First-principles data

Sc2MnPdC in P4/mmm was studied in r2SCAN, where its energy above hull (E$_{hull}$) equals 0.0 meV/atom, its cohesion energy equals 5.22 eV per atom, its total DOS at the Fermi energy equals 0.44 per eV per atom, its γ$_{band}$ equals 5.15 mJ/(mol K²) and its density equals 5.59 g/cm^3.
Within r2SCAN, orthorhombic Mg$_5$Pt$_2$Bi$_2$ in Cmce is found to have an energy above hull (E$_{hull}$) of 87 meV/atom, a cohesion energy of 3.22 eV per atom, a total DOS at the Fermi energy of 0.27 per eV per atom, a γ$_{band}$ of 5.76 mJ/(mol K²), a density of 7.86 g/cm^3 and a ΔE$_f$ with SOC of -0.481 eV per atom.